First-principles data

r²SCAN gives cubic CuIn5S8 [F-43m, no. 216] a VBM-referenced center of mass of the occupied S 3p partial DOS of -2.98 eV.

r²SCAN predicts that MnAl2Se2S2 [C2] has a VBM-referenced center of mass of the occupied S 3p partial DOS of -2.64 eV.

r2SCAN+rVV10 gives CaBi2Te4 [R-3m] a VBM-referenced center of mass of the occupied Te 5p partial DOS of -2.13 eV.

r2SCAN+rVV10 gives orthorhombic RbBiHgTe3 [Cmcm, no. 63] a VBM-referenced center of mass of the occupied Hg 5d partial DOS of -6.67 eV, a tellurium 5s occupation number per atom of 1.9, a VBM-referenced center of mass of the occupied Te 5s partial DOS of -10.35 eV, a tellurium 5p occupation number per atom of 4.7 and a VBM-referenced center of mass of the occupied Te 5p partial DOS of -1.63 eV.

r2SCAN+rVV10 gives monoclinic Rb2MgU2Te6 [C2/m, no. 12] a VBM-referenced center of mass of the occupied Te 5s partial DOS of -10.48 eV, a tellurium 5p occupation number per atom of 4.6 and a VBM-referenced center of mass of the occupied Te 5p partial DOS of -2.08 eV.

r2SCAN+rVV10 predicts that orthorhombic SrLaCuSe3 [Cmcm, no. 63] has a VBM-referenced center of mass of the occupied Se 4p partial DOS of -2.38 eV.

r²SCAN predicts that monoclinic Ce(SH)2Cl [P21/m, no. 11] has a VBM-referenced center of mass of the occupied S 3p partial DOS of -3.33 eV, a chlorine 3p occupation number per atom of 5.4 and a VBM-referenced center of mass of the occupied Cl 3p partial DOS of -3.98 eV.

r2SCAN+rVV10 gives monoclinic RbLiInI3 [P21/m, no. 11] a VBM-referenced center of mass of the occupied I 5p partial DOS of -1.96 eV.

r2SCAN+rVV10 predicts that monoclinic Cs6InP3 [P21/m, no. 11] has a VBM-referenced center of mass of the occupied P 3p partial DOS of -0.71 eV.

r2SCAN+U predicts that trigonal RbCaUCl6 [P-31c, no. 163] has a VBM-referenced center of mass of the occupied Cl 3p partial DOS of -4.06 eV.

r2SCAN+rVV10 gives orthorhombic TlAgS3 [Pnma, no. 62] a VBM-referenced center of mass of the occupied S 3p partial DOS of -3.61 eV.

r2SCAN+rVV10 predicts that orthorhombic Rb2TaNiS4 [Fddd, no. 70] has a VBM-referenced center of mass of the occupied S 3p partial DOS of -3.20 eV.